First-principles data

With LAK, we obtain for CdSnF$_{6}$ [Fm$\bar{3}$m] a conventional cell volume (32 atoms) of 594.3 Å³.
Calculations on Cr$_{3}$Mo$_{3}$Ge$_{2}$ [R32] with MACE-MPA-0 (machine-learned potential) yield a unit-cell volume (hexagonal axes, 24 atoms) of 332.5 Å³.
Calculations on LiScAuSn [F$\bar{4}$3m] with DFT-LDA yield a conventional cell volume of 281.6 Å³, a number of atoms in the cell of 16 and a volume per atom of 17.60 Å³.
Calculations on Si3C2Ge [Imm2] with PBE+D3 yield a unit-cell volume of 158.0 Å³, a number of formula units Z of 2 and a volume per atom of 13.16 Å³.
With r2SCAN meta-GGA, we obtain for calcite-type NaNO$_{3}$ a volume of the conventional unit cell (hexagonal axes, Z = 6) of 361.1 Å³.
Calculations on InGaAlSb$_{3}$ [Imm2] with DFT (PBEsol) yield a volume of the conventional unit cell of 369.1 Å³, a number of formula units Z of 2 and a volume per atom of 30.76 Å³.
With DFT (PBEsol), we obtain for CaAl$_{2}$Ge$_{2}$ [P$\bar{3}$m1] a unit cell volume (Z = 1) of 106.5 Å³.
Calculations on Ga$_{3}$AlTeSe$_{3}$ [P3m1] with r2SCAN+D3(BJ) yield a cell volume of 416.8 Å³ and a number of formula units Z of 2.
With r2SCAN meta-GGA, we obtain for La4AuGeO [Cmcm] a unit-cell volume of 760.2 Å³ and a number of atoms in the cell of 28.
Calculations on Sn$_{2}$SbAsSTe$_{4}$ [C2/m] with rev-vdW-DF2 yield a unit cell volume of 1064 Å³, a number of atoms in the cell of 36 and a volume per atom of 29.56 Å³.
Calculations on Er2CuGe4O12 [P-1] with r2SCAN+U yield a cell volume (19 atoms) of 246.8 Å³ and a volume per atom of 12.99 Å³.
With r2SCAN meta-GGA, we obtain for ZrCoAs [R3m] a cell volume (hexagonal axes) of 708.3 Å³ and a number of formula units Z of 15.
With r2SCAN meta-GGA, we obtain for In$_{5}$PAs$_{4}$ [I$\bar{4}$m2] a unit-cell volume of 558.3 Å³ and a number of formula units Z of 2.
Calculations on tetragonal GeAs with HISS yield a volume of the conventional unit cell (Z = 2) of 79.67 Å³ and a volume per atom of 19.92 Å³.
Calculations on Ta$_{3}$AlN [Cmcm] with r2SCAN meta-GGA yield a cell volume (20 atoms) of 288.4 Å³.
Calculations on Pt with DFT (PBE) yield a volume of the conventional unit cell of 62.46 Å³ and a number of atoms in the cell of 4.